Calculated properties

compound; symmetry; method; result
V3MnFe2; Cmmm, No. 65; r²SCAN+SOC; "magnetic anisotropy energy (MAE) 0.0036 meV per magnetic atom; μ₀H_K 0.40 T; magnetic hardness parameter κ 0.86; theoretical (BH)_max 15 kJ/m³; spin-only magnetisation 0.27 T"
MnPd4Sb; C2/m, No. 12; r²SCAN+SOC; magnetic anisotropy energy (MAE) 0.029 meV per magnetic atom
Nb2FeRu5B2; P4/mbm, No. 127; r²SCAN+SOC; magnetic anisotropy energy (MAE) 0.12 meV per magnetic atom
CaMnSi; P4/nmm, No. 129; r²SCAN+SOC; magnetic anisotropy energy (MAE) 0.12 meV per magnetic atom